Calculated properties

r2SCAN with HSE06 band edges predicts that HfSiO₄ with a Hf₃Ti overlayer (remark: a learned potential made the glass; doubtful) has a barrier height ΦBp of 4.852 eV.
r2SCAN with HSE06 band edges gives Al₂O₃ with a crystalline MoNbN₂ overlayer (remark: a learned potential made the glass; doubtful) a barrier height ΦBp of 4.822 eV.
r2SCAN with HSE06 band edges gives crystalline MoNb on amorphous HfO2 with 7 O/nm² between them (remark: a learned potential made the glass; doubtful) a barrier height ΦBp of 3.621 eV.
r2SCAN+rVV10 with HSE06 band edges gives the TiAl₃(001) (I4/mmm)/PbS(100) (Fm3̄m) interface (remark: this method failed a lab check: a barrier's change between two metals on one substrate) a barrier height ΦBp of 0.37 eV.